We ran HSE06 on K2Tl2SnBr6 (No. 12) and found that its calculated E_gap is 3.15 eV.

We ran rMS-RPBEl on Ba3Sc2ZrO9 (No. 164) (+1.5% biaxial strain in the (11-20) plane) and found that its calculated E_gap is 0.00 eV.

We ran r²SCAN on Sn4O(PO4)2 (No. 14) and found that its calculated E_gap is 3.55 eV.

When Sr3LuIrO6 (R-3c) is calculated with r²SCAN, the calculated E_gap is 2.81 eV.

When MgSn2Se3 (No. 12) (Immm order) is calculated with CAM-B3LYP, the calculated E_gap is 2.81 eV.

When Ba2LuWO6 (No. 123) (P4/mmm order with 67% unlike pairs) is calculated with r²SCAN, the calculated E_gap is 0.00 eV.

We ran r²SCAN on In2Al2As3Sb (No. 160) (+3% uniaxial strain along [1-100]) and found that its calculated E_gap is 0.00 eV.

We ran HSE06 on Zr5P2Te4 (R-3m) and found that its calculated E_gap is 0.00 eV.

When C15H11BrO3S (No. 2) is calculated with HSE06, the calculated E_gap is 3.90 eV.

We ran HSE06 on CsK2TcO4 (I-42m) and found that its calculated E_gap is 2.61 eV.

When Hf2Ru (P-3m1) is calculated with HSE12, the calculated E_gap is 0.00 eV.

We ran HSE06+D3 on GaSI (No. 29) and found that its calculated E_gap is 3.26 eV.